Simulation summary

r²SCAN run on monoclinic AlPt3Ti [C2/c, no. 15] finished: elastic constant (C44) = 55.4 GPa, elastic constant (C55) = 79.4 GPa, elastic constant (C66) = 69.9 GPa, elastic constant (C15) = 20.7 GPa, elastic constant (C25) = -41.1 GPa, elastic constant (C35) = 8.9 GPa
r²SCAN run on CaZrV2O8 [I-4m2] finished: elastic constant (C11) = 261 GPa, elastic constant (C12) = 54.6 GPa, elastic constant (C13) = 91.4 GPa, elastic constant (C33) = 350 GPa, elastic constant (C44) = 48.3 GPa, elastic constant (C66) = 22.1 GPa
r2SCAN+U+rVV10 run on rhombohedral cesium hexabromotungstate(V) [R3m, no. 160] finished: elastic constant (C11) = 18.7 GPa, elastic constant (C12) = 8.3 GPa, elastic constant (C13) = 7.1 GPa, elastic constant (C33) = 18.1 GPa, elastic constant (C44) = 2.2 GPa, elastic constant (C14) = 2.5 GPa
r²SCAN run on orthorhombic In4Mg4La3 [Immm, no. 71] finished: elastic constant (C44) = 32.6 GPa, elastic constant (C55) = 39.8 GPa, elastic constant (C66) = 52.2 GPa
r²SCAN run on monoclinic Pt2Rh3Fe4 [C2/m, no. 12] finished: elastic constant (C46) = 3.1 GPa
r²SCAN run on YMn3Al9 [C2/m] finished: elastic constant (C11) = 182 GPa, elastic constant (C12) = 42.3 GPa, elastic constant (C13) = 32.2 GPa, elastic constant (C22) = 181 GPa, elastic constant (C23) = 66.7 GPa, elastic constant (C33) = 191 GPa
r²SCAN run on monoclinic Mo3W8Ta [C2/m, no. 12] finished: elastic constant (C46) = 0.0 GPa
r²SCAN run on SrPdTl2 [Cmcm] finished: elastic constant (C44) = 17.9 GPa, elastic constant (C55) = 38.0 GPa, elastic constant (C66) = 15.2 GPa